First-principles data

Crystal; Symmetry; Method; Volume [Å³ per atom]
DyHS; P-6m2; r2SCAN+rVV10; 14.8
TiPd2; Fmmm; SOGGA; 14.8
SrPdO3; P63/mmc; SevenNet-0 (machine-learned potential); 13.8
SrPd2GaSi; P4/nmm; r²SCAN; 19.2